| crystal | symmetry | theory | remark | result |
|---|---|---|---|---|
| monoclinic Ge₄O₁₃V₂ | #5 | r²SCAN+U | - | volume of the unit cell 595.5 Å³; number of formula units Z 2 |
| CsAgBr2 | R-3m | DFT (PBEsol) | - | unit-cell volume (hexagonal axes, 12 atoms) 381.5 Å³ |
| TiAs4 | Cmmm | r²SCAN+D3(BJ) | - | unit cell volume 194.3 Å³; number of formula units Z 2 |
| rhombohedral Bi₂S₃Sb₂Se₃ | #160 | rVV10 | - | unit cell volume (hexagonal axes) 825.1 Å³; number of formula units Z 3 |
| monoclinic LaLiO₂ | #12 | DFT (PBEsol) | - | unit cell volume 140.0 Å³; number of formula units Z 2 |
| MgZnO2 | P4/nmm | rMS-RPBEl | - | unit cell volume (8 atoms) 79.52 Å³ |
| tetragonal Mo₃Ta₂Ti | #123 | PET-OMat-S (machine-learned potential) | - | cell volume 99.20 Å³; number of formula units Z 1 |
| triclinic CdSSe₂Zn₂ | #1 | DFT (r2SCAN) | - | cell volume (Z = 2) 282.1 Å³ |
| GeSi3 | Cm | DFT (PBEsol) | - | cell volume (24 atoms) 498.5 Å³ |
| monoclinic LiMo₈Ni₇O₃₂ | #5 | DFT (r2SCAN) | - | cell volume (96 atoms) 1002 Å³ |
| Li2SnGeSeS3 | Cm | hybrid DFT (HSE06) | - | volume of the conventional unit cell 361.3 Å³; number of atoms in the cell 16 |
| orthorhombic AuPtSn₈ | #21 | PET-MAD-S 1.6 (machine-learned potential) | - | cell volume 496.7 Å³; number of formula units Z 2; volume per atom 24.83 Å³ |
| orthorhombic Ag₂AuSn₃ | #65 | WC | - | unit-cell volume (Z = 2) 255.5 Å³ |
| Na2LiNpCl8 | P2/m | r²SCAN+rVV10 | - | cell volume 311.8 Å³; number of formula units Z 1 |
| orthorhombic FMnO | #33 | r²SCAN+U | - | cell volume (Z = 4) 127.2 Å³ |
| trigonal CdP₇Rb | #147 | DFT (r2SCAN) | - | cell volume V 508.7 Å³; number of formula units Z 2 |
| hexagonal Ca₃In | #194 | DFT (r2SCAN) | - | volume of the unit cell 263.1 Å³; number of formula units Z 2; volume per atom 32.89 Å³ |
| trigonal As₂C₂Ta₃V | #156 | DFT (r2SCAN) | - | volume of the conventional unit cell (Z = 1) 109.0 Å³ |
| orthorhombic copper germanium selenide | - | hybrid DFT (HSE06) | - | volume of the unit cell 262.4 Å³; number of atoms in the cell 12; volume per atom 21.87 Å³ |
| orthorhombic Ta₂NiS₅ (tantalum nickel sulfide) | #63 | AM05 | it relaxed far from the starting structure | volume of the conventional unit cell (Z = 4) 1043 Å³ |
| rhombohedral BaK₃NaSb₂ | #160 | r²SCAN+rVV10 | - | cell volume V (hexagonal axes, Z = 3) 790.9 Å³; volume per atom 37.66 Å³ |
| hexagonal Bi₂O₉Si₃ | #176 | PET-MAD-S 1.6+D3(BJ) (machine-learned potential) | - | cell volume 379.5 Å³; number of formula units Z 2; volume per atom 13.55 Å³ |
| tetragonal NiTa | #123 | hybrid DFT (HSE06) | - | unit cell volume 27.99 Å³; number of atoms in the cell 2; volume per atom 13.99 Å³ |
| Hg3ZnSe3Te | Pm | HISS | - | volume of the unit cell 228.7 Å³; number of formula units Z 1; volume per atom 28.59 Å³ |